DFT results

1. tetragonal YZnAsO in No. 129, yttrium-site magnesium: DFT-HSE06 (0/-1) level relative to the valence band maximum 0.00 eV, (0/-1) level's depth below the conduction band minimum 1.79 eV
2. rhombohedral HgIn4As4Se in No. 160, calculated at 300 K: r²SCAN+rVV10 cubic anharmonic force as a percentage of the harmonic force at classical thermal displacements 20, 100 × τ_4ph⁻¹/τ_total⁻¹ for heat-carrying modes 30, percentage contribution of tunneling to thermal conductivity 3